Calculated properties

Mn4N3 in I4/mmm
functional: r²SCAN
mass per unit volume: 6.14 g cm⁻³
signed distance to the hull of all other phases (positive above): 27 meV per atom
cohesive energy: 4.46 eV per atom
density of states at the Fermi level: 0.34 per eV per atom

pentlandite-type Co8RhS8
functional: r²SCAN
pressure coefficient of the highest-frequency mode: 8.2 cm-1/GPa
Gruneisen parameter of the highest phonon mode: 2.06
bulk modulus B: 113 GPa